First-principles data

Y2Ni3CuSn4 (P-4m2) | r2SCAN meta-GGA | cell volume V (10 atoms): 192.9 Å³
scandium nitride (Sc3N2) (P-3m1, no. 164) | r2SCAN+D4 | cell volume V: 70.00 Å³ | number of formula units Z: 1 | volume per atom: 14.00 Å³
lutetium iridium telluride (Lu6IrTe2) (P-62m, no. 189) | HSE06 hybrid DFT | cell volume V (9 atoms): 229.1 Å³
strontium hafnium oxide (Sr2HfO4) (Pbam, no. 55) | r2SCAN meta-GGA | cell volume V: 207.8 Å³ | number of formula units Z: 2 | volume per atom: 14.84 Å³
Ga2SbSe (C2/m, no. 12) | HISS | cell volume V: 174.2 Å³ | number of atoms in the cell: 8
lithium nickel bromide (Li2NiBr4) (Cmmm, no. 65) | r2SCAN meta-GGA | cell volume V (14 atoms): 315.0 Å³
AgLiHgSiS4 (I-4, no. 82) | PBEsol+D3(BJ) | cell volume V (Z = 2): 326.3 Å³
potassium fluoride (KF2) (I4/mmm, no. 139) | r2SCAN meta-GGA | cell volume V (6 atoms): 99.18 Å³ | volume per atom: 16.53 Å³